Calculated properties

formula  space group  method  resistivity times mean free path along worst axis [×10⁻¹⁶ Ω m²]
MgTlP  R-3m  r2SCAN+rVV10  272